Simulation summary

r2SCAN gives CrSrNaH<sub>6</sub> (F-43m) a position of the highest-frequency peak in the hydrogen NQR spectrum of 0.035 MHz.

r²SCAN+rVV10 predicts that a cubic ZrIr<sub>3</sub>(111)/cubic HfIr<sub>3</sub>(111) junction has a work per unit area to separate the interface into two free surfaces of 6.06 J m-2, a shortest interatomic distance across the interface of 2.78 Å and a ΔΦ (film relative to the substrate) of -0.115 eV.

r2SCAN gives RuAc<sub>2</sub>O<sub>5</sub> (I4/m) a conduction-band density-of-states effective mass of 6.1 m₀, an effective density of states in the conduction band at room temperature of 3.8e+20 cm⁻³, an energy offset of the next same-spin conduction band of 0.00 eV, a hole mass of 9.1 m₀, a valence-band density-of-states effective mass of 10 m₀ and a valence band effective density of states N<sub>v</sub> at room temperature of 8.2e+20 cm⁻³.

HSE06 gives VCu<sub>3</sub>Se<sub>2</sub>Te<sub>2</sub> (Cmm2) (P1 site ordering) a V/N of 24.6 Å^3/atom.

r2SCAN gives ZrNF (P2<sub>1</sub>/c) (T = 600 K) a median speed of the phonons responsible for heat conduction along the hardest heat-flow direction of 2.7 km/s and a median relaxation time of heat-carrying phonons along the lowest-κ direction of 2.7 ps.

As measured, HfTiO4 (orthorhombic, Pbcn) has a refractive index of 2.08 (film, at 550 nm, as deposited, XPS Hf:Ti 0.48:0.52). PBEsol gives HfTiO4 (P-421m) a mean clamped-ion dielectric constant of 6.154, a direction-averaged n(0) of 2.481 and an extraordinary minus ordinary refractive index of 0.141.

r2SCAN predicts that CoHf<sub>5</sub>As<sub>3</sub> (Pnma) has a formation enthalpy of -0.94 eV per atom.

r2SCAN gives In<sub>3</sub>HfSc<sub>12</sub> (P4/mmm) a density of states at the Fermi energy including spin-orbit interaction of 0.72 per eV per atom.

r2SCAN predicts that KCsB<sub>8</sub>O<sub>12</sub>F<sub>2</sub> (P321) has a VB1–VB2 splitting of 0.00 eV.

r²SCAN+rVV10 gives Fr2SeBr4 (I4/mmm) a ΔE<sub>hull</sub> of 65 meV per atom, a ρ of 4.63 g/cm^3 and a ΔE<sub>f</sub> with SOC of -1.198 eV per atom.

r2SCAN predicts that cubic antiperovskite Ca<sub>3</sub>PN has a d<sub>NN</sub>(Ca–N) of 2.35 Å and a d<sub>NN</sub>(Ca–P) of 3.32 Å.

r2SCAN predicts that TaP2 (C2/m) has an elastic constant C<sub>11</sub> of 404 GPa, an elastic constant C<sub>12</sub> of 58.4 GPa, an elastic constant C<sub>13</sub> of 111 GPa, an elastic constant C<sub>22</sub> of 294 GPa, an elastic constant C<sub>23</sub> of 101 GPa and an elastic constant C<sub>33</sub> of 326 GPa.

r²SCAN+rVV10 gives amorphous Al70Nb24La6 oxide (remark: a learned potential made the glass) an ε<sub>∞</sub> of 3.42 and an ε<sub>s</sub> of 12.4.

r2SCAN gives FeSr<sub>2</sub>N<sub>2</sub> (C2/m) an elastic constant C<sub>11</sub> of 107 GPa, an elastic constant C<sub>12</sub> of 39.5 GPa, an elastic constant C<sub>13</sub> of 16.0 GPa, an elastic constant C<sub>22</sub> of 151 GPa, an elastic constant C<sub>23</sub> of 44.0 GPa and an elastic constant C<sub>33</sub> of 128 GPa.

r2SCAN predicts that the O<sub>C</sub>–O<sub>C</sub> pair in 3C-SiC has a trap level E<sub>t</sub> − E<sub>v</sub> (+2/+4) of 0.34 eV.

HSE06 predicts that YCe<sub>2</sub>Na<sub>3</sub>S<sub>6</sub> (C2/m) has a calculated E<sub>g</sub>^dir of 2.92 eV.